Calculated properties

1. Sr5Cr3O12Cl (P63, No. 173): HSE06 calculated VBM–CBM gap 2.29 eV